Computed values

r2SCAN gives CoPt2 in Immm (spins parallel) a magnetization M of 0.92 μB per atom.
HSE06 predicts that MgNb2N4 in Fd-3m has a theoretical minimum direct band gap of 0.86 eV.
r2SCAN+rVV10 predicts that sodium amidoborane in #61 has a single-crystal elastic constant C11 of 32.7 GPa, a single-crystal elastic constant C12 of 7.4 GPa, a single-crystal elastic constant C13 of 10.9 GPa, a single-crystal elastic constant C22 of 27.9 GPa, a single-crystal elastic constant C23 of 9.7 GPa and a single-crystal elastic constant C33 of 27.3 GPa.
r2SCAN+rVV10 with HSE06 band edges predicts that Al on Ge's site in GeSe2 in Fdd2 (site 8a at 0 0 0) (remark: further charges may be stable) has a number of unpaired electrons in the 0 charge state of 1 and a number of unpaired electrons in the -1 charge state of 0.00.
vdW-DF predicts that NbF5 in P4/n (at 3 GPa) (remark: doubtful) has a hole effective mass mh* harmonically averaged over directions of 7.001 mₑ.
r2SCAN with HSE06 band edges predicts that interstitial Sr in Sr2O(CN2) in R-3m (remark: further charges may be stable) has a zero-phonon line for hole capture in charge state +1 of 2.85 eV, a reorganisation energy λ for hole capture by a centre of charge +1 of 0.65 eV, an average phonon energy ⟨ħω⟩ for hole trapping at a defect of charge +1 of 55 meV and an emission maximum assuming radiative hole capture by a center of charge +1 of 2.20 eV.
PET-MAD-S 1.6 (machine-learned potential) predicts that MgCd4ZnTe6 in #156 has a Hill shear modulus of 11.43 GPa, a VRH-averaged elastic modulus E of 31.18 GPa, a single-crystal elastic constant C11 of 53.13 GPa, a single-crystal elastic constant C12 of 31.09 GPa, a single-crystal elastic constant C13 of 27.07 GPa and a single-crystal elastic constant C33 of 68.36 GPa.
r2SCAN gives AgCuHgSnS4 in I-4 a centroid of the Ag-projected phonon DOS of 68 cm⁻¹, a centroid of the Cu-projected phonon DOS of 114 cm⁻¹, a centroid of the Hg-projected phonon DOS of 53 cm⁻¹, a centroid of the Sn-projected phonon DOS of 138 cm⁻¹ and a centroid of the S-projected phonon DOS of 246 cm⁻¹.
r2SCAN+U and HSE06 gives K2Mn(SeO4)2·2H2O in #2 a frequency of the strongest IR mode of 3554 cm⁻¹, an infrared intensity IIR of the strongest IR-active phonon of 2209 km/mol, a sum of IR intensities of 10702 km/mol and an ωLO,max of 3579 cm⁻¹.
r2SCAN predicts that SmNi4Si in Cmmm has a single-crystal elastic constant C11 of 246 GPa, a single-crystal elastic constant C12 of 99.3 GPa, a single-crystal elastic constant C13 of 115 GPa, a single-crystal elastic constant C22 of 268 GPa, a single-crystal elastic constant C23 of 120 GPa and a single-crystal elastic constant C33 of 304 GPa.
r2SCAN gives Er5Si3 in P63/mcm a shear modulus G of 62 GPa and a tensile modulus of 148 GPa.
HSE06 + SOC gives ordered ZrTe0.5S1.5 in #12 an intrinsic conductivity normalised by the scattering time τ along the axis of highest σ at room temperature of 0.0050 ×10¹⁸ per Ω m s, an intrinsic conductivity normalised by the scattering time τ along the axis of highest σ at 600 K of 0.61 ×10¹⁸ per Ω m s, an intrinsic conductivity normalised by the scattering time τ along the axis of highest σ at 900 K of 3.8 ×10¹⁸ per Ω m s, a σ2/τ (undoped, 300 K) of 0.0027 ×10¹⁸ per Ω m s, a σ2/τ (undoped, 600 K) of 0.29 ×10¹⁸ per Ω m s and a σ2/τ (undoped, 900 K) of 1.5 ×10¹⁸ per Ω m s.
r2SCAN predicts that MgZr3Pd4 in #139 has an average volume of magnesium atoms by Bader partitioning of 5.6 Å^3, an average volume of zirconium atoms by Bader partitioning of 14.6 Å^3 and an average volume of palladium atoms by Bader partitioning of 23.5 Å^3.
r2SCAN with HSE06 band edges gives a Na_{Zr} center in baddeleyite (zirconium oxide) (Δμ at the growth limit of lowest defect ΔHf) an energy of formation for net charge -1 with the electron chemical potential at the VBM of 5.92 eV and an energy of formation for net charge -3 with the electron chemical potential at the VBM of 8.93 eV.
r2SCAN gives La2MgRh4Si3 in #115 a Rh–Si nearest-neighbor distance of 2.43 Å, a Mg–Rh nearest-neighbor distance of 2.56 Å and a La–Rh nearest-neighbor distance of 3.16 Å.
r2SCAN gives InPSeS3 in #1 (remark: signs depend on the cell's orientation) a NLO coefficient d13 of -4.61 pm/V, a NLO coefficient d16 of -3.63 pm/V, a NLO coefficient d33 of -2.25 pm/V and a NLO coefficient d12 of 1.99 pm/V.